DFT-r2SCAN gives Pd₆InGe [P4/mmm] an electric field gradient (EFG) Vzz at indium nuclei of 1.20 ×10²¹ V/m², an asymmetry parameter of the electric field gradient at In of 0.00, an In NQCC (absolute value) of 22.4 MHz, a highest NQR transition frequency for In of 3.74 MHz, an electric field gradient (EFG) Vzz at germanium nuclei of -0.59 ×10²¹ V/m² and an asymmetry parameter of the electric field gradient at Ge of 0.00.
DFT-r2SCAN gives Zr₆IrAs₂ [P6̄2m] an electric field gradient (EFG) Vzz at arsenic nuclei of -0.78 ×10²¹ V/m², an asymmetry parameter of the electric field gradient at As of 0.00, an As NQCC (absolute value) of 5.83 MHz and a highest NQR transition frequency for As of 2.91 MHz.
r2SCAN+rVV10 gives (C₁₂H₁₄N₂)Cl₂ [P1̄] an electric field gradient (EFG) Vzz at nitrogen nuclei of 2.69 ×10²¹ V/m², an asymmetry parameter of the electric field gradient at N of 0.13, a N NQCC (absolute value) of 1.33 MHz, a highest NQR transition frequency for N of 1.04 MHz, an electric field gradient (EFG) Vzz at chlorine nuclei of 3.05 ×10²¹ V/m² and an asymmetry parameter of the electric field gradient at Cl of 0.12.
DFT-r2SCAN predicts that SrRh4Sb12 [Im-3] has an electric field gradient (EFG) Vzz at strontium nuclei of 0.00 ×10²¹ V/m², an electric field gradient (EFG) Vzz at rhodium nuclei of -1.22 ×10²¹ V/m², an asymmetry parameter of the electric field gradient at Rh of 0.00, an electric field gradient (EFG) Vzz at antimony nuclei of -13.3 ×10²¹ V/m², an asymmetry parameter of the electric field gradient at Sb of 0.44 and a Sb NQCC (absolute value) of 175 MHz.
DFT-r2SCAN gives Y₂Ir₃Si₅ [Ibam] an electric field gradient (EFG) Vzz at yttrium nuclei of 3.92 ×10²¹ V/m² and an asymmetry parameter of the electric field gradient at Y of 0.65.
r2SCAN+rVV10 gives ThHSI [R3m] an electric field gradient (EFG) Vzz at thorium nuclei of 26.2 ×10²¹ V/m², an asymmetry parameter of the electric field gradient at Th of 0.00, a Th NQCC (absolute value) of 1970 MHz, a highest NQR transition frequency for Th of 591 MHz, an electric field gradient (EFG) Vzz at hydrogen nuclei of -0.46 ×10²¹ V/m² and an asymmetry parameter of the electric field gradient at H of 0.00.
DFT-r2SCAN predicts that Fe₄Ni₁₅Ru [P4/mmm] has an electric field gradient (EFG) Vzz at ruthenium nuclei of 0.47 ×10²¹ V/m², an asymmetry parameter of the electric field gradient at Ru of 0.00, a Ru NQCC (absolute value) of 5.24 MHz and a highest NQR transition frequency for Ru of 1.57 MHz.
r2SCAN+rVV10 gives AgTcCl₄ [P1̄] an electric field gradient (EFG) Vzz at silver nuclei of -4.90 ×10²¹ V/m², an asymmetry parameter of the electric field gradient at Ag of 0.75, an electric field gradient (EFG) Vzz at technetium nuclei of 21.4 ×10²¹ V/m², an asymmetry parameter of the electric field gradient at Tc of 0.03, a Tc NQCC (absolute value) of 66.8 MHz and a highest NQR transition frequency for Tc of 11.1 MHz.
r2SCAN+U+rVV10 predicts that KLiMoCl₆ [Cc] has an electric field gradient (EFG) Vzz at potassium nuclei of -0.94 ×10²¹ V/m², an asymmetry parameter of the electric field gradient at K of 0.39, a K NQCC (absolute value) of 1.37 MHz, a highest NQR transition frequency for K of 0.704 MHz, an electric field gradient (EFG) Vzz at lithium nuclei of 0.032 ×10²¹ V/m² and an asymmetry parameter of the electric field gradient at Li of 0.43.
r2SCAN+U gives MnAlIrO₆ [P3̄1c] an electric field gradient (EFG) Vzz at aluminum nuclei of 0.07 ×10²¹ V/m², an asymmetry parameter of the electric field gradient at Al of 0.00 and an electric field gradient (EFG) Vzz at oxygen nuclei of 8.45 ×10²¹ V/m².
r2SCAN+rVV10 predicts that HgV2O2F8 [P-1] has an electric field gradient (EFG) Vzz at vanadium nuclei of -2.68 ×10²¹ V/m², an asymmetry parameter of the electric field gradient at V of 0.36, a V NQCC (absolute value) of 3.37 MHz, a highest NQR transition frequency for V of 0.713 MHz, an electric field gradient (EFG) Vzz at oxygen nuclei of -1.80 ×10²¹ V/m² and an asymmetry parameter of the electric field gradient at O of 0.13.
r2SCAN+rVV10 predicts that NaTl2HgCl5 [Cmc21] has an electric field gradient (EFG) Vzz at sodium nuclei of -1.05 ×10²¹ V/m², an asymmetry parameter of the electric field gradient at Na of 0.99, a Na NQCC (absolute value) of 2.63 MHz and a highest NQR transition frequency for Na of 1.52 MHz.
DFT-r2SCAN predicts that La₃MgZn₈ [R3m] has an electric field gradient (EFG) Vzz at magnesium nuclei of -0.16 ×10²¹ V/m², an asymmetry parameter of the electric field gradient at Mg of 0.00, a Mg NQCC (absolute value) of 0.770 MHz and a highest NQR transition frequency for Mg of 0.231 MHz.
r2SCAN+rVV10 predicts that KIO₂Cl₂ [Cmcm] has an electric field gradient (EFG) Vzz at oxygen nuclei of 15.7 ×10²¹ V/m², an asymmetry parameter of the electric field gradient at O of 0.07, an O NQCC (absolute value) of 9.74 MHz and a highest NQR transition frequency for O of 2.92 MHz.
DFT-r2SCAN gives Sc(SO4)Cl [P4/nmm] an electric field gradient (EFG) Vzz at oxygen nuclei of 14.0 ×10²¹ V/m², an asymmetry parameter of the electric field gradient at O of 0.08, an O NQCC (absolute value) of 8.66 MHz and a highest NQR transition frequency for O of 2.60 MHz.
r2SCAN+rVV10 gives La₃Y₂Bi₃ [P6₃/mcm] an electric field gradient (EFG) Vzz at bismuth nuclei of -17.0 ×10²¹ V/m², an asymmetry parameter of the electric field gradient at Bi of 0.55, a Bi NQCC (absolute value) of 174 MHz and a highest NQR transition frequency for Bi of 28.2 MHz.
DFT-r2SCAN predicts that SrCo4Sb12 [Im-3] has an electric field gradient (EFG) Vzz at strontium nuclei of 0.00 ×10²¹ V/m², an electric field gradient (EFG) Vzz at cobalt nuclei of -0.96 ×10²¹ V/m², an asymmetry parameter of the electric field gradient at Co of 0.00, a Co NQCC (absolute value) of 9.74 MHz, a highest NQR transition frequency for Co of 2.09 MHz and an electric field gradient (EFG) Vzz at antimony nuclei of -14.7 ×10²¹ V/m².
DFT-r2SCAN predicts that Zr₃Bi [I4̄] has an electric field gradient (EFG) Vzz at bismuth nuclei of 13.9 ×10²¹ V/m², an asymmetry parameter of the electric field gradient at Bi of 0.09, a Bi NQCC (absolute value) of 142 MHz and a highest NQR transition frequency for Bi of 23.7 MHz.
r2SCAN+rVV10 predicts that GeAt₂ [R3̄m] has an electric field gradient (EFG) Vzz at germanium nuclei of 0.109 ×10²¹ V/m², an asymmetry parameter of the electric field gradient at Ge of 0.00, a Ge NQCC (absolute value) of 0.515 MHz, a highest NQR transition frequency for Ge of 0.086 MHz, an electric field gradient (EFG) Vzz at astatine nuclei of 8.11 ×10²¹ V/m² and an asymmetry parameter of the electric field gradient at At of 0.00.
r2SCAN+rVV10 predicts that CsTmCoS3 [Cmcm] has an electric field gradient (EFG) Vzz at cesium nuclei of 7.55 ×10²¹ V/m², an asymmetry parameter of the electric field gradient at Cs of 0.60, a Cs NQCC (absolute value) of 0.626 MHz, a highest NQR transition frequency for Cs of 0.129 MHz, an electric field gradient (EFG) Vzz at cobalt nuclei of 2.13 ×10²¹ V/m² and an asymmetry parameter of the electric field gradient at Co of 0.91.
DFT-r2SCAN gives CuSnSeF [P4/nmm] an electric field gradient (EFG) Vzz at selenium nuclei of 1.07 ×10²¹ V/m², an asymmetry parameter of the electric field gradient at Se of 0.00, an electric field gradient (EFG) Vzz at fluorine nuclei of 1.00 ×10²¹ V/m² and an asymmetry parameter of the electric field gradient at F of 0.00.
DFT-r2SCAN gives Sc₅Zn₂Te [I4/mcm] an electric field gradient (EFG) Vzz at zinc nuclei of -4.44 ×10²¹ V/m², an asymmetry parameter of the electric field gradient at Zn of 0.78, a Zn NQCC (absolute value) of 13.1 MHz, a highest NQR transition frequency for Zn of 3.59 MHz, an electric field gradient (EFG) Vzz at tellurium nuclei of -7.06 ×10²¹ V/m² and an asymmetry parameter of the electric field gradient at Te of 0.00.
DFT-r2SCAN predicts that CoNi₂Zn [Pmmm] has an electric field gradient (EFG) Vzz at cobalt nuclei of 3.98 ×10²¹ V/m², an asymmetry parameter of the electric field gradient at Co of 0.18, a Co NQCC (absolute value) of 40.5 MHz, a highest NQR transition frequency for Co of 8.64 MHz, an electric field gradient (EFG) Vzz at nickel nuclei of 2.12 ×10²¹ V/m² and an asymmetry parameter of the electric field gradient at Ni of 0.70.
r2SCAN+rVV10 predicts that ernstburkeite (C₂H₃₀MgO₁₈S₂) has an electric field gradient (EFG) Vzz at magnesium nuclei of -0.14 ×10²¹ V/m², an asymmetry parameter of the electric field gradient at Mg of 0.00, a Mg NQCC (absolute value) of 0.671 MHz, a highest NQR transition frequency for Mg of 0.201 MHz, an electric field gradient (EFG) Vzz at carbon nuclei of 2.00 ×10²¹ V/m² and an asymmetry parameter of the electric field gradient at C of 0.00.
DFT-r2SCAN predicts that TiPt₈ [I4/mmm] has an electric field gradient (EFG) Vzz at titanium nuclei of -0.47 ×10²¹ V/m², an asymmetry parameter of the electric field gradient at Ti of 0.00, a Ti NQCC (absolute value) of 2.78 MHz and a highest NQR transition frequency for Ti of 0.596 MHz.
DFT-r2SCAN predicts that Zr₃Rh₂Cu [P4/mmm] has an electric field gradient (EFG) Vzz at rhodium nuclei of -2.60 ×10²¹ V/m², an asymmetry parameter of the electric field gradient at Rh of 0.00, an electric field gradient (EFG) Vzz at copper nuclei of 1.87 ×10²¹ V/m², an asymmetry parameter of the electric field gradient at Cu of 0.00, a Cu NQCC (absolute value) of 9.95 MHz and a highest NQR transition frequency for Cu of 4.97 MHz.
r2SCAN+rVV10 predicts that C₁₀H₁₀AgBF₄N₄S [P2₁2₁2] has an electric field gradient (EFG) Vzz at sulfur nuclei of -27.8 ×10²¹ V/m², an asymmetry parameter of the electric field gradient at S of 0.61, a S NQCC (absolute value) of 46.6 MHz and a highest NQR transition frequency for S of 24.7 MHz.
DFT-r2SCAN predicts that BaTl3 [Cmcm] has an electric field gradient (EFG) Vzz at barium nuclei of 1.07 ×10²¹ V/m², an asymmetry parameter of the electric field gradient at Ba of 0.72, a Ba NQCC (absolute value) of 6.11 MHz and a highest NQR transition frequency for Ba of 3.31 MHz.
DFT-r2SCAN gives Mn₃Sc₃Se₈ [R3̄m] an electric field gradient (EFG) Vzz at scandium nuclei of 1.05 ×10²¹ V/m², an asymmetry parameter of the electric field gradient at Sc of 0.76, a Sc NQCC (absolute value) of 5.60 MHz and a highest NQR transition frequency for Sc of 1.13 MHz.
DFT-r2SCAN predicts that Mn₃Ir [P6₃/mmc] has an electric field gradient (EFG) Vzz at manganese nuclei of 2.04 ×10²¹ V/m², an asymmetry parameter of the electric field gradient at Mn of 0.10, a Mn NQCC (absolute value) of 16.3 MHz and a highest NQR transition frequency for Mn of 4.87 MHz.
DFT-r2SCAN predicts that BaOsTeO₆ [P312] has an electric field gradient (EFG) Vzz at oxygen nuclei of 9.04 ×10²¹ V/m², an asymmetry parameter of the electric field gradient at O of 0.87, an O NQCC (absolute value) of 5.59 MHz and a highest NQR transition frequency for O of 1.51 MHz.
r2SCAN+U+rVV10 gives Rb₃Mn₂Cl₈ [C2/m] an electric field gradient (EFG) Vzz at manganese nuclei of -4.34 ×10²¹ V/m², an asymmetry parameter of the electric field gradient at Mn of 0.68, a Mn NQCC (absolute value) of 34.6 MHz and a highest NQR transition frequency for Mn of 9.65 MHz.